Calculated properties

compound; symmetry; case; functional; remark; energy of the defect's acceptor level (E_VBM = 0) [eV]; energy separation between the deepest defect level and the nearest band edge [eV]
orthorhombic Ge₄Se₃S; Pmn2₁; N dopant on a S site (NS); a hydrogen-like model (on r²SCAN's band mass); a hydrogen-like estimate; 0.00; 0.00
chalcopyrite SnBeP₂; -; Cu dopant on a Be site (CuBe); r²SCAN, against HSE06's band edges; -; 0.51; 0.51